Simulation summary

According to r²SCAN, tetragonal TaWSi4 (space group P4/nmm, #129) has a formation energy of -0.35 eV/atom.
According to r²SCAN, orthorhombic Sc2HfIr3 (space group Cmmm, #65) has a formation energy of -1.09 eV/atom.
According to r²SCAN, cubic Fr2NaIrF6 (space group Fm-3m, #225) has a formation energy of -2.49 eV/atom.
According to PBEsol, rhombohedral RbK4CuAs2 (space group R-3m, #166) has a formation energy of -0.32 eV/atom.
According to HSE06+D3(BJ), tetragonal ordered Si0.75Ge0.25O2 (space group I-42m, #121) (remark: doubtful: it includes the strain energy of another functional's geometry) has a formation energy of -2.46 eV/atom.
At the r²SCAN level, monoclinic CoNi3Ge4 (space group Pm, #6) shows a formation energy of -0.22 eV/atom.
At the r²SCAN level, tetragonal ordered CaPt2In0.5Ga1.5 (space group P-4m2, #115) shows a formation energy of -0.91 eV/atom.
At the r²SCAN level, tetragonal SrAg12 (space group I4/mmm, #139) shows a formation energy of -0.06 eV/atom.
According to r²SCAN, monoclinic Cs3AlO3 (space group P2_1/c, #14) has a formation energy of -2.09 eV/atom.
At the r2SCAN+U+rVV10 level, monoclinic MgMn2I6 (space group C2/m, #12) shows a formation energy of -0.97 eV/atom.
At the r2SCAN+rVV10 level, Mo5P3 (space group Amm2) shows a formation energy of -0.46 eV/atom.
According to SevenNet-l3i5 (machine-learned potential), hexagonal vanadium disilicide has a formation energy of -0.50 eV/atom. In the lab, VSi2 (P6422) shows a formation enthalpy of -125.6 kJ/mol (hexagonal).
According to r²SCAN, orthorhombic RaBa (space group Cmcm, #63) has a formation energy of 0.05 eV/atom.
At the r²SCAN level, Sc8PtCu2 (space group C2/m) shows a formation energy of -0.38 eV/atom.
According to MS-B86bl, tetragonal Nb8Sn (space group I4/mmm, #139) (remark: doubtful: it includes the strain energy of another functional's geometry) has a formation energy of -0.06 eV/atom.
At the PET-OMat-S (machine-learned potential) level, cubic LaYCd2 (space group Fm-3m, #225) shows a formation energy of -0.33 eV/atom.